Simulation summary

monoclinic Pt2PdTe4Se2 (No. 8) | r2SCAN+D3(BJ) | volume of the conventional unit cell: 417.4 Å³ | number of formula units Z: 2
NaSc3S4 (R-3m) | r²SCAN | cell volume (hexagonal axes, 24 atoms): 450.7 Å³
cubic VMn3C (No. 221) | r²SCAN | unit cell volume (Z = 1): 61.90 Å³ | volume per atom: 12.38 Å³
orthorhombic CuSn4 (No. 68) | MACE-MPA-0 (machine-learned potential) | volume of the unit cell (20 atoms): 492.9 Å³
HoYO2Te (P21/m) | r²SCAN | unit cell volume: 201.3 Å³ | number of atoms in the cell: 10 | volume per atom: 20.13 Å³
Y3CoC4 (C2/m) | HSEsol | volume of the conventional unit cell: 223.6 Å³ | number of atoms in the cell: 16
tetragonal PtHg2 (No. 123) | PBE+D3 | cell volume: 66.60 Å³ | number of atoms in the cell: 3
MgAl2Se2S2 (R-3m) | r2SCAN+rVV10 | unit cell volume (hexagonal axes): 470.8 Å³ | number of formula units Z: 3 | volume per atom: 22.42 Å³
monoclinic NaLi2Sb3S6 (No. 12) | r²SCAN | unit cell volume: 519.1 Å³ | number of atoms in the cell: 24
VPt2Si3 (Pmc21) | DFT-LDA | conventional cell volume: 167.1 Å³ | number of atoms in the cell: 12
AlSBr (C2/m) | rev-vdW-DF2 | unit cell volume (12 atoms): 308.4 Å³
tetragonal HfZr2VN4 (No. 99) | MACE-MPA-0 (machine-learned potential) | unit cell volume: 91.62 Å³ | number of atoms in the cell: 8
orthorhombic Na5InSe4 (No. 23) | r2SCAN+rVV10 | cell volume: 546.2 Å³ | number of atoms in the cell: 20 | volume per atom: 27.31 Å³
CsMg4Sb2P (P4/mmm) | r2SCAN+rVV10 | volume of the unit cell: 231.9 Å³ | number of atoms in the cell: 8 | volume per atom: 28.99 Å³
tetragonal La2Pd2PBiO2 (No. 99) | r²SCAN | volume of the unit cell: 158.4 Å³ | number of atoms in the cell: 8 | volume per atom: 19.80 Å³
monoclinic AgZnAlSe3 (No. 8) | r²SCAN | cell volume: 288.2 Å³ | number of atoms in the cell: 12
CsNa2VO4 (I-42m) | r²SCAN | cell volume V (Z = 2): 267.5 Å³
Sc2NiPd (P4/mmm) | PET-OMat-S (machine-learned potential) | cell volume V (Z = 4): 272.9 Å³
orthorhombic NaNp2S3 (No. 71) | r²SCAN | unit-cell volume: 280.1 Å³ | number of formula units Z: 2
PtCu6 (P-1) | GGA-PBEsol | cell volume (7 atoms): 83.71 Å³ | volume per atom: 11.96 Å³
monoclinic tetraphosphorus heptoxide (P4O7) (No. 9) | r2SCAN+D4 | cell volume (44 atoms): 638.4 Å³
FeSi-type cobalt monosilicide | r²SCAN | unit cell volume (8 atoms): 84.25 Å³
cubic Li2MgGe (No. 216) | r2SCAN+rVV10 | conventional cell volume: 260.6 Å³ | number of atoms in the cell: 16 | volume per atom: 16.29 Å³
TaTc (Pm-3m) | GGA-PBE | cell volume (Z = 1): 32.32 Å³